First-principles data

crystal, symmetry, system, method, volume [Å3/atom]
monoclinic Y4CoTe, "P21/m, no. 11", -, r2SCAN+rVV10, 27.1
orthorhombic Mg3TeSe2, "Immm, no. 71", +2% (010) biaxial strain, PET-OMat-S (machine-learned potential), 23.5
NaAg3C4N4S4, P1, -, PET-OMAD-S (machine-learned potential), 18.3
cubic Pm3TlN, "Pm-3m, no. 221", -, r2SCAN+rVV10, 24.3
monoclinic Ta6Ir5Pt2Sn4Sb3, "C2, no. 5", -, r2SCAN, 20.8
La2MgPd3Sb4, P-4m2, -, r2SCAN, 23.7
Tl3NpGe2Se6, C2/m, -, r2SCAN+rVV10, 26.9
cubic BePo, "F-43m, no. 216", -, HSE06+D3, 23.6
triclinic CsNa2TiCl6, "P1, no. 1", -, r2SCAN+U+rVV10, 26.9
C6H4Cl2MnN2, P21/c, -, r2SCAN+rVV10, 14.3
tetragonal Li2BeSnSe4, "I-4, no. 82", P = 1.5 GPa, r2SCAN, 22.2
Mo4C, P21/c, -, r2SCAN, 13.7